DFT results

According to DFT (r2SCAN), Sc4Mn (C2/m) has a unit-cell volume of 454.0 Å³ and a number of formula units Z of 4.

At the DFT (r2SCAN) level, hexagonal Mn<sub>2</sub>PdBi<sub>2</sub> intermetallic (P6<sub>3</sub>mc) shows a conventional cell volume (10 atoms) of 229.2 Å³ and a volume per atom of 22.92 Å³.

According to DFT (r2SCAN), Ni(CN)2 (C2/m) has a cell volume of 304.2 Å³ and a number of atoms in the cell of 20.

At the PET-OMAD-S (machine-learned potential) level, orthorhombic Al<sub>3</sub>PAs<sub>2</sub> (Imm2) shows a unit cell volume (Z = 2) of 264.4 Å³.

According to r2SCAN+rVV10, monoclinic bismuth indium selenide BiIn<sub>3</sub>Se<sub>6</sub> (P2<sub>1</sub>/m) has a conventional cell volume (Z = 2) of 535.2 Å³ and a volume per atom of 26.76 Å³.

According to DFT (r2SCAN), rhombohedral Y<sub>4</sub>MgAg<sub>2</sub>Au intermetallic (R-3m) has a cell volume (hexagonal axes, 24 atoms) of 586.3 Å³.

At the HSE03 level, Cu2AgC3N3S3 (Cm) shows a volume of the unit cell (Z = 2) of 471.4 Å³.

According to r2SCAN+U, orthorhombic Fe<sub>2</sub>O(PO<sub>4</sub>) (Pnma) has a unit cell volume of 358.4 Å³ and a number of atoms in the cell of 32.

At the SevenNet-l3i5 (machine-learned potential) level, hexagonal magnesium tin oxide Mg<sub>2</sub>Sn<sub>3</sub>O<sub>8</sub> (P6<sub>3</sub>mc) shows a unit cell volume of 328.1 Å³ and a number of atoms in the cell of 26.

According to DFT (r2SCAN), Li2HgSe2 (I4/mmm) has a cell volume V (10 atoms) of 238.6 Å³.

At the DFT (LDA) level, HfSnGe2O8 (I-4m2) shows a unit-cell volume of 273.8 Å³ and a number of atoms in the cell of 24.

At the LAK level, CaIr2SiPb (I4mm) shows a unit cell volume (10 atoms) of 207.0 Å³.

At the DFT (r2SCAN) level, CaZrNi2Sb2 (R3m) shows a unit cell volume (hexagonal axes) of 366.6 Å³ and a number of atoms in the cell of 18.

At the r2SCAN+U level, double perovskite barium manganese tungstate shows a unit cell volume of 556.0 Å³ and a number of formula units Z of 4.

At the DFT (r2SCAN) level, orthorhombic strontium calcium hafnium oxide SrCa<sub>5</sub>HfO<sub>8</sub> (Immm) shows a conventional cell volume of 449.9 Å³ and a number of formula units Z of 2.

At the r2SCAN+rVV10 level, trigonal HfNbS<sub>3</sub>Te (P3m1) shows a unit cell volume of 135.7 Å³ and a number of formula units Z of 1.

At the DFT (r2SCAN) level, Ti3Ge (Pm-3n) shows a conventional cell volume (8 atoms) of 127.8 Å³.

At the DFT-PBEsol level, blue gold (AuIn<sub>2</sub>) shows a unit cell volume of 278.9 Å³ and a number of formula units Z of 4.

According to DFT (r2SCAN), SrY2H6 (P-3m1) has a unit cell volume (9 atoms) of 117.3 Å³.

According to DFT (r2SCAN), rhombohedral vanadium chromium germanide V<sub>3</sub>Cr<sub>3</sub>Ge<sub>2</sub> (R32) has a unit-cell volume (hexagonal axes, 24 atoms) of 298.0 Å³ and a volume per atom of 12.42 Å³.

At the r2SCAN+rVV10 level, C20H36Cl2CuN12O8 (P-1) shows a cell volume (Z = 1) of 702.3 Å³ and a volume per atom of 8.890 Å³.

According to DFT (r2SCAN), Sn4PbGeSe6 (C2/m) has a unit-cell volume of 644.8 Å³ and a number of formula units Z of 2.

According to vdW-DF-cx, C15 ZrMo2 (Fd-3m) has a unit-cell volume of 428.9 Å³ and a number of atoms in the cell of 24.

According to DFT-PBEsol, rhombohedral Mg<sub>2</sub>RhAl<sub>3</sub> intermetallic (R-3m) has a volume of the conventional unit cell (hexagonal axes) of 298.8 Å³ and a number of atoms in the cell of 18.

At the DFT (r2SCAN) level, tetragonal ScHfIr<sub>2</sub> intermetallic (P4/mmm) shows a cell volume V (4 atoms) of 68.20 Å³.

At the PET-OMat-S+D3(BJ) (machine-learned potential) level, MgHgZn2Te4 (I-42m) shows a unit cell volume of 495.8 Å³ and a number of atoms in the cell of 16.

At the DFT (r2SCAN) level, rhombohedral thallium manganese indium sulfide TlMnIn<sub>4</sub>S<sub>8</sub> (R3m) shows a unit cell volume (hexagonal axes) of 989.9 Å³ and a number of formula units Z of 3.

At the hybrid DFT (HSE06) level, monoclinic silver aluminum gallium oxide Ag<sub>3</sub>AlGa<sub>2</sub>O<sub>6</sub> (C2/m) shows a unit cell volume of 263.2 Å³, a number of atoms in the cell of 24 and a volume per atom of 10.97 Å³.

At the r2SCAN+U level, Ce2NBr3 (I41/a) shows a volume of the unit cell of 2638 Å³ and a number of atoms in the cell of 96.

According to DFT-PBE, monoclinic lithium hafnium sulfide Li<sub>2</sub>HfS<sub>3</sub> (C2/m) has a cell volume of 429.8 Å³, a number of atoms in the cell of 24 and a volume per atom of 17.91 Å³.

At the hybrid DFT (HSE06) level, monoclinic ordered TiSi<sub>0.5</sub>Ge<sub>0.5</sub> (P2/m) shows a conventional cell volume (4 atoms) of 60.74 Å³ and a volume per atom of 15.18 Å³.

At the DFT-PBEsol level, tetragonal MgCu intermetallic (P4mm) shows a volume of the conventional unit cell of 92.74 Å³ and a number of atoms in the cell of 6.